First-principles data

| crystal | symmetry | theory | result |
|---|---|---|---|
| CdZn2HgSe3Te | Cm | Stillinger-Weber (force field) | unit-cell volume 427.1 Å³; number of formula units Z 2 |
| orthorhombic Y₂Cr₃Si₄ | Cmcm, No. 63 | r2SCAN | unit-cell volume 621.7 Å³; number of atoms in the cell 36 |
| tetragonal CaAg₆Al₂ | P4/mmm, No. 123 | r2SCAN | unit-cell volume (9 atoms) 173.4 Å³ |
| trigonal LiNbO₃ | - | SevenNet-0+D3(BJ) (machine-learned potential) | unit-cell volume (hexagonal axes) 322.8 Å³; number of atoms in the cell 30 |
| tetragonal CdSnO₂ | I4mm, No. 107 | PBE | unit-cell volume 148.7 Å³; number of formula units Z 2; volume per atom 18.59 Å³ |
| orthorhombic Pr₂Cu₂O₅ | Pbam, No. 55 | r2SCAN | unit-cell volume 219.2 Å³; number of atoms in the cell 18; volume per atom 12.18 Å³ |
| trigonal HgZn₃S₃Te | P3m1, No. 156 | r2SCAN | unit-cell volume (8 atoms) 186.6 Å³ |
| tetragonal LaPt₂Zn₂ | P4/mmm, No. 123 | MACE-MPA-0 (machine-learned potential) | unit-cell volume (5 atoms) 99.71 Å³ |
| ReO3-type ScF₃ | - | vdW-DF2 | unit-cell volume (4 atoms) 68.60 Å³ |
| hexagonal BaRh₂Zn₃ | P6/mmm, No. 191 | r2SCAN | unit-cell volume (Z = 1) 113.2 Å³; volume per atom 18.86 Å³ |
| trigonal YTiCdSi₂ | P3m1, No. 156 | PET-OMat-S (machine-learned potential) | unit-cell volume 107.3 Å³; number of atoms in the cell 5; volume per atom 21.47 Å³ |
| monoclinic Rb₂PtS₇ | P2₁/m, No. 11 | r2SCAN+rVV10 | unit-cell volume (Z = 2) 507.6 Å³; volume per atom 25.38 Å³ |
| orthorhombic Ru₃Ni | Immm, No. 71 | vdW-DF-cx | unit-cell volume (Z = 2) 103.8 Å³; volume per atom 12.97 Å³ |
| monoclinic PbTiO₃ | P2/c, No. 13 | r2SCAN | unit-cell volume (Z = 2) 170.5 Å³ |
| triclinic BeVAsO₆ | P1, No. 1 | r2SCAN | unit-cell volume (18 atoms) 297.4 Å³ |
| AgPtAuO2 | P2/m | r2SCAN | unit-cell volume (80 atoms) 1096 Å³; volume per atom 13.70 Å³ |
| monoclinic Sn₂SeS | Cm, No. 8 | PBEsol | unit-cell volume 483.6 Å³; number of formula units Z 4 |
| orthorhombic DyI₃ | Cmcm, No. 63 | rev-vdW-DF2 | unit-cell volume (Z = 4) 570.9 Å³ |
| tetragonal Ti₃Fe₅B₂ | P4/mbm, No. 127 | r2SCAN | unit-cell volume (Z = 2) 217.8 Å³ |
| Ag2NbO3 | P-3 | r2SCAN | unit-cell volume (Z = 10) 865.2 Å³ |
| tetragonal Cs₂HfCl₄Br₂ | I4/mmm, No. 139 | r2SCAN | unit-cell volume 606.7 Å³; number of atoms in the cell 18 |
| rhombohedral InGa₂SbN₄ | R3m, No. 160 | LDA | unit-cell volume (hexagonal axes) 328.6 Å³; number of formula units Z 3 |
| tetragonal Ag₂CdGeSe₄ | I4̄, No. 82 | PET-MAD-S 1.6 (machine-learned potential) | unit-cell volume 423.0 Å³; number of formula units Z 2 |
| triclinic Y₂SiO₄(CO₃) | P1̄, No. 2 | r2SCAN | unit-cell volume (Z = 2) 251.2 Å³; volume per atom 11.42 Å³ |